Simulation summary

At the RPBE level, the (0001) Mg2Ni3Si Laves phase surface (slab: large) shows an adsorption energy of S by RPBE of -2.13 eV.